First-principles data

- NiScP2 (P4/nmm, #129): DFT-r2SCAN E_above_hull 102 meV per atom, cohesive energy per atom 4.86 eV atom⁻¹, DOS at E_F 0.63 per eV per atom, γ_bare 5.92 mJ/(mol K²), ρ 4.72 g/cm^3
- niobium (Nb) (Fddd, #70): PBEsol+DMFT electronic specific heat coefficient 3.034 mJ/(mol K²) [measured: Nb (Im-3m): Sommerfeld coefficient = 7.8 mJ/(mol K²) (normal state, low-temperature specific heat)]
- PtNiSi4 (R-3m): PET-OMAD-S (machine-learned potential) minimum optical phonon frequency ω_min at the Γ point (imaginary modes negative) 75.27 cm^-1, mean linear expansion coefficient α at 300 K 11.33 ppm/K, mean Gruneisen parameter ⟨γ⟩ (300 K) 2.000, heat capacity at 300 K under constant pressure 134.40 J/(mol K), entropy at 298.15 K 155.70 J/(mol K)
- NbIrPd (Cmcm): DFT-r2SCAN E_above_hull 72 meV per atom, cohesive energy per atom 6.36 eV atom⁻¹, DOS at E_F 0.38 per eV per atom, γ_bare 2.67 mJ/(mol K²), ρ 13.89 g/cm^3, E_form (SOC) -0.471 eV atom⁻¹